Simulation summary

| Formula | Symmetry | Theory | Result |
|---|---|---|---|
| δ′-dititanium nitride | - | MS2 | mean density of states in a window of roughly ±0.2 eV centred on E$_{F}$ 0.426 states/eV per atom |
| ZnAl$_{2}$GeN$_{4}$ | I-42m, No. 121 | GW (G0W0@r2SCAN) | calculated minimum direct energy gap 4.65 eV; VBM quasiparticle weight Z 0.79; QP weight at the CBM 0.82; calculated fundamental gap including spin–orbit effects 4.63 eV; calculated direct gap E$_{g}$,dir with spin-orbit coupling included 4.65 eV |